orthorhombic GeLiO4Pm (#60) by DFT (r2SCAN) (remark: 4f levels left out) => calculated bandgap energy 5.0 eV
monoclinic CScY (#10), +2.4% strain along the [010] axis, no transverse cell relaxation by PET-OMat-S (machine-learned potential) => E(ε) − E(0) 5.295 meV atom⁻¹, uniaxial normal stress (compression negative) 3.385 GPa
trigonal Ba2S3Sr (#164), calculated at 600 K by r2SCAN+rVV10 => phonon frequency at which cumulative κ_lat reaches 50% of the total 42 1/cm, phonon frequency at which cumulative κ_lat reaches 90% of the total 105 1/cm
orthorhombic AlGaMn (#38) by DFT (r2SCAN) => elastic stiffness C44 68.1 GPa, elastic stiffness C55 25.4 GPa, elastic stiffness C66 65.5 GPa